DFT results

Formula; Symmetry; Functional; Result
ScIn2BN4; R3m; DFT-HSE06; "unit cell volume (hexagonal axes) 310.0 Å³; number of atoms in the cell 24; volume per atom 12.92 Å³"
Ag3PO3; R3c; WC; "unit cell volume (hexagonal axes) 557.9 Å³; number of atoms in the cell 42; volume per atom 13.28 Å³"
RuTaSi; Pnma, No. 62; GAM; unit cell volume (12 atoms) 171.6 Å³
Hg3Zr; Pm-3m, No. 221; DFT-PBEsol; unit cell volume (4 atoms) 82.96 Å³
Sr2NCl; R-3m, No. 166; HSE06+D3; "unit cell volume (hexagonal axes) 263.0 Å³; number of formula units Z 3"
SnCuZr; P63mc, No. 186; DFT-r2SCAN; "unit cell volume 112.6 Å³; number of formula units Z 2"
Ba2Y2Sn2O; I4/mmm; DFT-PBEsol; "unit cell volume 409.8 Å³; number of formula units Z 2"
La2IrCuC; P4/mmm; DFT-r2SCAN; unit cell volume (Z = 1) 109.3 Å³